{"compound": "SrBiCoSbO6", "space_group": "Ama2", "method": "r2SCAN+U", "largest local moment [Bohr magnetons]": 2.57, "saturation magnetisation μ_0M_s [T]": 0.00, "magnetic energy difference ΔE = E_other − EFM (lowest-energy other order) [meV per magnetic atom]": -4}
{"compound": "Mn3Fe4", "space_group": "I4/mmm", "method": "r²SCAN", "remark": "the magnetic order is undecided", "largest local moment [Bohr magnetons]": 3.50, "saturation magnetisation μ_0M_s [T]": 0.50, "absolute DOS spin polarization at EF [%]": 3, "magnetic energy difference ΔE = E_other − EFM (lowest-energy other order) [meV per magnetic atom]": -91}
{"compound": "La16OsO16Se3S8", "space_group": "Cm", "method": "r²SCAN", "remark": "the magnetic order is undecided", "largest local moment [Bohr magnetons]": 0.98, "saturation magnetisation μ_0M_s [T]": 0.03, "magnetic energy difference ΔE = E_other − EFM (lowest-energy other order) [meV per magnetic atom]": -1}
{"compound": "ZrNb2Fe9", "space_group": "P3m1", "method": "r²SCAN", "largest local moment [Bohr magnetons]": 3.16, "saturation magnetisation μ_0M_s [T]": 1.45, "absolute DOS spin polarization at EF [%]": 30, "magnetic energy difference ΔE = E_other − EFM (lowest-energy other order) [meV per magnetic atom]": 4}
{"compound": "RaCuZnF7", "space_group": "P21/c", "method": "r2SCAN+U", "largest local moment [Bohr magnetons]": 1.21, "saturation magnetisation μ_0M_s [T]": 0.00, "magnetic energy difference ΔE = E_other − EFM (lowest-energy other order) [meV per magnetic atom]": -1}
{"compound": "K2Na2VMo3O12", "space_group": "Fmmm", "method": "r²SCAN", "largest local moment [Bohr magnetons]": 0.32, "saturation magnetisation μ_0M_s [T]": 0.03, "absolute DOS spin polarization at EF [%]": 11}
{"compound": "V3Se5", "space_group": "C2/m", "method": "r2SCAN+rVV10", "largest local moment [Bohr magnetons]": 1.98, "saturation magnetisation μ_0M_s [T]": 0.36, "absolute DOS spin polarization at EF [%]": 100, "magnetic energy difference ΔE = E_other − EFM (lowest-energy other order) [meV per magnetic atom]": 18}
{"compound": "U4Ru7Ge6", "space_group": "Im-3m", "method": "r²SCAN", "largest local moment [Bohr magnetons]": 1.87, "saturation magnetisation μ_0M_s [T]": 0.27, "absolute DOS spin polarization at EF [%]": 60, "magnetic energy difference ΔE = E_other − EFM (lowest-energy other order) [meV per magnetic atom]": 25}
{"compound": "Ba3Ru2O9", "space_group": "C2/c", "method": "r2SCAN+U", "largest local moment [Bohr magnetons]": 0.94, "saturation magnetisation μ_0M_s [T]": 0.00, "magnetic energy difference ΔE = E_other − EFM (lowest-energy other order) [meV per magnetic atom]": -1}
{"compound": "Fe3Si5", "space_group": "I4/mcm", "method": "r²SCAN", "largest local moment [Bohr magnetons]": 1.17, "saturation magnetisation μ_0M_s [T]": 0.00, "absolute DOS spin polarization at EF [%]": 0.00, "magnetic energy difference ΔE = E_other − EFM (lowest-energy other order) [meV per magnetic atom]": -12}
{"compound": "CuHg2NiO4", "space_group": "P2/c", "method": "r²SCAN", "largest local moment [Bohr magnetons]": 1.59, "saturation magnetisation μ_0M_s [T]": 0.00, "magnetic energy difference ΔE = E_other − EFM (lowest-energy other order) [meV per magnetic atom]": -19}
{"compound": "Na4TlNiO3", "space_group": "P4/mmm", "method": "r²SCAN", "largest local moment [Bohr magnetons]": 0.85, "saturation magnetisation μ_0M_s [T]": 0.00, "absolute DOS spin polarization at EF [%]": 0.00, "magnetic energy difference ΔE = E_other − EFM (lowest-energy other order) [meV per magnetic atom]": -4}